First-principles data

[r2SCAN] GdFe4B (space group P6/mmm): vib. free energy (50 K) = 45 meV/atom, vib. free energy (100 K) = 43 meV/atom, vib. free energy (200 K) = 30 meV/atom, vib. free energy (298 K) = 7 meV/atom, vib. free energy (600 K) = -102 meV/atom, vib. free energy (1000 K) = -305 meV/atom
[r2SCAN] monoclinic Ga2S3 (space group Cc): elastic stiffness C46 = -2.1 GPa
[r2SCAN] Pd2AuBi2 (space group C2/m, #12): Pd 4d orbital occupancy per atom = 9.4, barycentre of the filled part of the Pd 4d band referenced to the Fermi energy = -3.03 eV, Au 5d orbital occupancy per atom = 9.7, barycentre of the filled part of the Au 5d band referenced to the Fermi energy = -4.29 eV, Bi 6s orbital occupancy per atom = 1.9, barycentre of the filled part of the Bi 6s band referenced to the Fermi energy = -11.01 eV
[r2SCAN] protoenstatite (MgSiO3): nearest-neighbour bond length d(Si–O) = 1.59 Å, nearest-neighbour bond length d(Mg–O) = 2.01 Å
[r2SCAN] Ti8Mo2Ir (space group C2/m, #12): Drude plasma energy ħΩ_p = 2.97 eV, root-mean-square Fermi velocity = 2.34 ×10⁵ m/s, product of electrical resistivity ρ and carrier mean free path λ = 14.5 ×10⁻¹⁶ Ω m², minimum plasma energy ħω_p = 2.75 eV, maximum plasma energy ħω_p = 3.13 eV, ρ0λ along the best axis = 12.8 ×10⁻¹⁶ Ω m²
[r²SCAN+rVV10] Lu2Te5O13 (space group P-1, #2): bulk modulus = 51 GPa
[HSE06 + spin-orbit coupling] Ag2CuPO4 (space group P1, #1): Seebeck coefficient α at 900 K without doping = -645 μV/K
[r²SCAN+rVV10 shifted to the HSE06 gap] C28H30N4NiO8 (space group P-1, #2): refractive index in the long-wavelength limit = 1.71, high-frequency dielectric constant = 2.93, refractive index n (λ = 589 nm) = 1.75, double refraction at long wavelengths = 0.192, double refraction for 589 nm light = 0.214, Abbe number = 28
[MACE-MPA-0 (machine-learned potential)] PtNi2 (space group C2/m, #12): volume per atom = 12.6 Å³/atom
[r²SCAN+SOC] Zn4S3Te (space group Cm, #8): calculated energy gap = 1.30 eV
[r2SCAN] Y3ZnS2 (space group Immm): unscreened Drude plasma frequency ħω_p = 3.25 eV, lowest of the three principal unscreened plasma energies = 3.01 eV, lowest bulk plasmon energy = 15.55 eV, αs (opaque sample) = 53 %, daylight transmittance of a 10 nm film = 36 %, spectral extent of optical hyperbolicity = 0.00 eV
[HSE06+BSE] WMoO6 (space group R3m, #160), -1.5% biaxial strain in the (0001) plane: Eb (lowest direct exciton) = 0.550 eV, RI at 589 nm (incl. excitons) = 2.436
[r2SCAN] Ni2RhPt6 (space group C2/m): total magnetic moment per atom = 0.00 Bohr magnetons per atom
[r2SCAN] ZrVAl (space group Imma): mean Bader atomic volume of zirconium = 17.4 Å3, mean Bader atomic volume of vanadium = 16.7 Å3, mean Bader atomic volume of aluminum = 19.5 Å3
[HSE06] AuPu(PO4)2 (space group C2/m, #12): calculated energy gap = 1.18 eV
[r2SCAN] Sc2InGaN4 (space group P2/m, #10): wavenumber of the lowest-lying optical phonon at the Brillouin zone centre (negative if imaginary) = 85.34 cm^-1
[r2SCAN] AgTiMoO6 (space group P1, #1): effective mass of electrons = 2.90 mₑ
[r2SCAN] ZnGa4N5 (space group I-4, #82): formation energy = -0.40 eV per atom
[r2SCAN] SrB2O2(OH)4 (space group C2/c, #15): effective mass of electrons = 0.56 mₑ
[r2SCAN] FeNb4S8 (space group P63/mmc), (10-10) surface, ending in half a plane of Nb over 2 S, 2 S, FeNb2, 2 S, 2 S, 2 Nb and 2 S: sphere-integrated magnetisation of the outermost iron atoms = 3.41 μ_B
[r2SCAN] YPS (space group Pnma): highest polar LO phonon frequency = 393 cm^-1
[r²SCAN+D4] InOF (space group P2_1/c, #14) (remark: doubtful): static dielectric constant ε0 = 17.4
[r²SCAN + spin-orbit coupling] AgInZrS4 (space group Imma, #74), conduction electrons (remark: The undoped crystal's own electrons and holes change the coefficient by 10 μV/K or more up to 10¹⁸ per cm³ at 900 K, and the second set's often at heavier doping and lower temperature too. Those values hang on the gap, and on giving electrons and holes the same relaxation time. r2SCAN usually makes a gap too narrow. HSE06 gives these bands a gap of 1.45 eV): (PF/τ)_max (300 K, abs(S) ≥ 100 μV/K) = 2.5 ×10¹⁰ W/(m K² s), (PF/τ)_max (600 K, abs(S) ≥ 100 μV/K) = 8.5 ×10¹⁰ W/(m K² s)
[rVV10] CsLu7S11 (space group Cmce, #64): formation energy = -2.07 eV per atom